Simulation summary

formula	symmetry	case	method	result
Ca2Rh4ZnSn3	P-4m2	119Sn Mössbauer spectrum	r²SCAN	mean isomer shift δ with respect to CaSnO3 or SnO2 1.69 mm/s
P212121 As2O5(100) on F-43m AlP(100)	-	-	r2SCAN+rVV10	work of separation per unit area 2.23 J/m^2; minimum interfacial distance 1.76 Å; potential step due to the interface dipole 0.28 eV
CdS0.5Se0.125Te0.375/CdSe heterostructure, pseudomorphic on Hg0.25Zn0.75Te(001)	-	-	HSE06+SOC	conduction band offset of CdSe with respect to CdS0.5Se0.125Te0.375 -0.222 eV; valence band offset of CdS0.5Se0.125Te0.375 with respect to CdSe 0.263 eV; theoretical band gap of CdS0.5Se0.125Te0.375 1.288 eV; theoretical band gap of CdSe 1.328 eV
Al3Pt4Zr	R-3m	-	r²SCAN	interband contribution to ε2 at 3 eV 9.6; interband contribution to ε2 at 5 eV 6.6